crystal, symmetry, functional, result
cubic InTe, Pm-3m, PW91, cell volume V 58.11 Å³; number of atoms in the cell 2
CsCdBr3, P63/mmc, DFT-r2SCAN, cell volume 352.1 Å³; number of atoms in the cell 10; volume per atom 35.21 Å³